* AgZnPS4 (I-4), at 300 K: r²SCAN single-grain lattice thermal conductivity κ_l (a axis, 100 nm grain) 1.0 W/(m K), lattice thermal conductivity along the b axis within a single 100 nm grain 1.0 W/(m K), κ_L along c in a single 100 nm grain 1.1 W/(m K)